DFT results

Q: What does DFT (r2SCAN) give for the (221) triclinic Fe13 Si2 surface in P-1?
A: The work function Φ is 4.73 eV.

Q: What does DFT (r2SCAN) give for the (120) orthorhombic Al1 Nb1 O3 surface in Pca21?
A: The work function Φ is 4.57 eV.